## Mg3Au [P63/mmc]
DFT-r2SCAN results
unit cell volume (8 atoms): 160.2 Å³

## Mg3Pd4Pt3P2 [Cmmm]
DFT-r2SCAN results
unit cell volume (Z = 2): 404.9 Å³
volume per atom: 16.87 Å³

## CoCrF6 [No. 148]
SOGGA11 results
unit cell volume (hexagonal axes, Z = 3): 340.6 Å³
volume per atom: 14.19 Å³

## Cu3Rh2 [No. 139]
DFT-HSE06 results
remark: doubtful
unit cell volume: 129.4 Å³
number of formula units Z: 2